| formula | symmetry | theory | remark | result |
|---|---|---|---|---|
| CoNiPtSi6 | Imm2 | PBEsol | - | conventional cell volume 246.3 Å³; number of atoms in the cell 18 |
| GeSi7 | P-4m2 | PBE | - | conventional cell volume 167.1 Å³; number of formula units Z 1 |
| Ag2Cu2SeO5 | P21 | r2SCAN+rVV10 | - | conventional cell volume 1006 Å³; number of atoms in the cell 80 |
| chalcopyrite CuAlSe2 | I-42d | CAM-B3LYP | - | conventional cell volume 354.9 Å³; number of atoms in the cell 16 |
| LaIr$_{2}$Si$_{2}$ (lanthanum iridium silicide) | I4/mmm | SCAN | - | conventional cell volume 172.1 Å³; number of formula units Z 2; volume per atom 17.21 Å³ |
| TaNb$_{2}$Si$_{6}$ (tantalum niobium silicide) | C222 | PBE | - | conventional cell volume 265.1 Å³; number of formula units Z 2 |
| Zr-Sn compound Zr$_{2}$Sn | Pnma | r2SCAN | - | conventional cell volume 268.1 Å³; number of atoms in the cell 12; volume per atom 22.34 Å³ |
| Rb2BaPtO4 | I-4m2 | r2SCAN | - | conventional cell volume (Z = 2) 298.3 Å³ |
| Cl$_{2}$FeN$_{3}$SSe | P-1 | rev-vdW-DF2 | doubtful | conventional cell volume (Z = 2) 287.4 Å³ |
| GdTe$_{3}$ (gadolinium tritelluride) | Cmcm | optB88-vdW | - | conventional cell volume 496.8 Å³; number of atoms in the cell 16 |
| rhombohedral B$_{13}$C$_{2}$ | - | r2SCAN | - | conventional cell volume (hexagonal axes, Z = 3) 327.6 Å³ |
| AgWO3 | Pm-3m | r2SCAN+D3(BJ) | - | conventional cell volume 58.76 Å³; number of formula units Z 1 |
| Zr-Pd-Zn-Al compound Zr$_{2}$Pd$_{4}$ZnAl | P-3m1 | AM05 | - | conventional cell volume 133.3 Å³; number of formula units Z 1 |
| La$_{2}$PdCuO$_{6}$ (lanthanum palladium copper oxide) | R-3 | r2SCAN | - | conventional cell volume (hexagonal axes) 365.8 Å³; number of formula units Z 3; volume per atom 12.19 Å³ |
| Cs$_{2}$CuMnCl$_{6}$ (cesium copper manganese chloride) | C2/m | r2SCAN | - | conventional cell volume 561.2 Å³; number of formula units Z 2 |
| MgTlAsCl6 | P312 | HSE06 | - | conventional cell volume 266.5 Å³; number of formula units Z 1 |
| Fe-Pt-Ni-Cu compound FePtNiCu | I-4m2 | PBEsol | - | conventional cell volume (Z = 2) 97.36 Å³ |
| KYThTe4 | P21/m | r2SCAN+rVV10 | - | conventional cell volume 520.0 Å³; number of atoms in the cell 14 |
| Pt-Cu-Al compound PtCuAl | P-3m1 | HSE12 | - | conventional cell volume 82.30 Å³; number of formula units Z 2 |
| Ti2GaAl3 | R-3m | HSE06 | - | conventional cell volume (hexagonal axes, 18 atoms) 280.6 Å³ |
| La4FeSb2S10 | Pbcm | PBEsol | - | conventional cell volume (Z = 4) 1457 Å³; volume per atom 21.43 Å³ |
| V-Tc compound V$_{2}$Tc | P-3m1 | r2SCAN | - | conventional cell volume 120.9 Å³; number of formula units Z 3; volume per atom 13.43 Å³ |
| GeSb$_{2}$SeTe$_{3}$ | R3m | rev-vdW-DF2 | - | conventional cell volume (hexagonal axes) 628.5 Å³; number of formula units Z 3; volume per atom 29.93 Å³ |
| ordered Sr$_{0.5}$Ca$_{0.5}$As$_{2}$ | C2/m | HSE06 | - | conventional cell volume 297.2 Å³; number of atoms in the cell 12; volume per atom 24.77 Å³ |